DFT results

Compound  Symmetry  Case  Functional  Calculated energy band gap [eV]
m-Nb12O29  -  ε_biax = -0.8% in the (100) plane  DFT (r2SCAN)  0.00
Tl4Ce3YS8  R-3m  -  hybrid DFT (HSE06)  2.37